First-principles data

Calculations on RbLiMn2Cl6 (space group C2/c, No. 15) with r²SCAN+U+rVV10 yield a mean Bader charge (Rb) of 0.87 e, a mean Bader charge (Li) of 0.90 e, a mean Bader charge (Mn) of 1.43 e and a mean Bader charge (Cl) of -0.77 e.

Calculations on CsPt2Se3 (space group R-3m, No. 166) with r²SCAN+SOC (remark: The undoped crystal's own electrons and holes change the coefficient by 10 μV/K or more up to 10¹⁹ per cm³ at 900 K, and the second set's often at heavier doping and lower temperature too. Those values, of which some even have their sign reversed, hang on the gap, and on giving electrons and holes the same relaxation time. r2SCAN usually makes a gap too narrow. HSE06 gives these bands a gap of 1.59 eV) yield a undoped Seebeck coefficient with scattering by density of states (600 K) of -871 μV/K and a undoped Seebeck coefficient with scattering by density of states (900 K) of -597 μV/K.

With r2SCAN meta-GGA, we obtain for BiPt3O8 (space group P6_3mc, No. 186) an interband ε2 (0.5 eV) of 6.4, an interband ε2 (0.75 eV) of 1.4, an interband ε2 (1 eV) of 3.6, an interband ε2 (1.25 eV) of 3.1, an interband ε2 (1.5 eV) of 3.6 and an interband ε2 (2 eV) of 1.2.

With r²SCAN shifted to the HSE06 gap, we obtain for TcP3 (space group Pnma, No. 62) a theoretical onset above band gap of 0.03 eV, an onset of direct absorption at 10 per μm of 1.78 eV, a direct absorption at 589 nm of 16 per μm and an efficiency of an ideal solar cell 0.5 μm thick by direct absorption of 29.5 %.

Calculations on interstitial zinc diffusion in yttrium fluoride (YF3) (orthorhombic, doubly positive) with RPA+ on r²SCAN's orbitals (remark: this method missed its lab check) yield a migration barrier (along [0 1 0]) of 1.51 eV.

Calculations on YAg8In3 (space group P3m1, No. 156) with r2SCAN meta-GGA yield a plasma frequency of 3.67 eV, a rms Fermi velocity of 6.92 ×10⁵ m/s, a resistivity times mean free path of 27.9 ×10⁻¹⁶ Ω m², a lowest plasma frequency of 3.57 eV, a highest plasma frequency of 3.85 eV and a resistivity times mean free path along best axis of 26.8 ×10⁻¹⁶ Ω m².

Calculations on Sc2Hf6Ga3C4Br (space group P-6m2, No. 187) with r2SCAN meta-GGA yield a bulk modulus of 134 GPa.

With HSE06 hybrid DFT, we obtain for GeSi7 (space group R-3m) a volume of 21.6 Å³/atom.

With r²SCAN+rVV10, we obtain for HgC4N2H4Cl2 (space group Imma) an electrons per atom (filled shells, H 1s) of 0.7, a band centre from the valence band top (filled shells, H 1s) of -6.16 eV, an electrons per atom (filled shells, Cl 3p) of 5.7 and a band centre from the valence band top (filled shells, Cl 3p) of -1.43 eV.

With r2SCAN meta-GGA, we obtain for HfNbSi2N5 (space group R3m, No. 160) an energy of formation of -1.32 eV/atom.

With r2SCAN meta-GGA, we obtain for copper indium sulfide (CuInS2) (space group R3m, No. 160) a resistivity times mean free path along worst axis of 525 ×10⁻¹⁶ Ω m².

Calculations on Ag2MgSiS4 (space group Pc, No. 7) with r²SCAN+rVV10 yield a density of 3.84 g/cm³, an energy above competing phases of 16 meV/atom and a cohesive energy of 3.94 eV/atom.